First-principles data

LuPO4 (space group I-42m); r2SCAN; theoretical band gap: 6.00 eV [experiment: LuPO4 (I41/amd): band gap 8.27 eV (approximate value)]
MoSeTe (space group No. 6); LDA; density of states within about 0.4 eV of the Fermi level: 0.352 states/eV per atom
Mg2B2O5 (space group P-1), gap: G0W0; the Bethe-Salpeter equation (on r2SCAN's bands); binding energy of the lowest singlet exciton by the Bethe-Salpeter equation: 1.516 eV; height of the first bright exciton above the lowest singlet: 559 meV; separation of the lowest singlet from the first that isn't dark: 4 meV; total oscillator strength of the first bright exciton: 0.68 per nm³; best-polarised oscillator strength of the first bright exciton: 2.0 per nm³; height of the lowest singlet exciton above the lowest triplet: 199.7 meV
CaBiUN2 (space group No. 63); r2SCAN+rVV10; magnetic moment: 0.00 μB/atom
Hf2S3Se (space group No. 8), freestanding sheet, 3 layers; r2SCAN+D3(BJ)+SOC; cleavage energy: 0.34 J/m2
Na2ZrI6 (space group No. 227); PBE; volume: 80.4 Å³/atom
BaMnAs2 (space group Amm2); r2SCAN; density: 5.43 g/cm³; energy above competing phases: 2 meV/atom; cohesive energy: 3.74 eV/atom
scandium oxide hydroxide (space group No. 186); r2SCAN+rVV10; theoretical least direct gap: 5.34 eV
tantalum orthoborate (space group No. 141); HSE06, of the electrons alone, at long wavelengths; refractive index: 2.113; birefringence: 0.021
SrS (space group Fm-3m), on the lattice of CaS; HSE06@PBE; theoretical smallest direct gap: 3.488 eV [experiment: unstrained SrS (NaCl type, Fm-3m): smallest direct gap 4.83 eV (single crystal, 2 K, direct gap at X point)]
Mg2InGaO5 (space group No. 186); r2SCAN; magnetic moment: 0.00 μB/atom
delta-tungsten monocarbide; r2SCAN; resistivity times mean free path, ρλ (along c): 31.61 10⁻¹⁶ Ω m²
CsGeF3 (space group No. 160); r2SCAN; density: 4.09 g/cm³; energy above competing phases: 98 meV/atom; cohesive energy: 4.06 eV/atom
CrTiO3 (space group No. 2); r2SCAN+rVV10; volume: 10.0 Å³/atom
HfN/2.5 nm HfO2/0.4 nm SiO2 gate stack (cap plane: 2 Al, O plane: 2 N); LDA; threshold voltage: 0.181 V; log10 of the gate leakage: -4.74 A/cm²; effective work function: 4.38 eV; work of separation: 6.49 J/m²
NpRu2Si2 (space group No. 139); r2SCAN; formation energy: -0.86 eV/atom